Calculated properties

## Ca4 Pd1 Pt2 in R-3m
DFT (r2SCAN) results
B_0: 57 GPa

## Al7 Ca5 Cu16 La1 in P4/mmm
DFT (r2SCAN) results
B_0: 80 GPa

## C1 Hf3 N1 in R3m
DFT (r2SCAN) results
B_0: 195 GPa

## As2 Ca1 Sr1 in P-62m
r2SCAN+rVV10 results
B_0: 48 GPa

## Hg2 Mg1 S3 in Cmc21
DFT (PBEsol) results
B_0: 59 GPa

## Nb1 Pd2 Pt1 in Pmmn
DFT (r2SCAN) results
B_0: 228 GPa

## Ru1 Sb4 in P21/c
r2SCAN+rVV10 results
B_0: 86 GPa

## Nb2CN in R-3m
DFT (r2SCAN) results
B_0: 311 GPa

## Cu2 La1 Ni1 Zn1 in Imm2
DFT (r2SCAN) results
B_0: 94 GPa

## SrAgBiTe3 in P21/m
r2SCAN+rVV10 results
B_0: 37 GPa

## C4H6MnO5 in Pna21
r2SCAN+U+rVV10 results
B_0: 31 GPa

## Cd2 S3 Zn1 in Cmc21
r2SCAN+rVV10 results
B_0: 69 GPa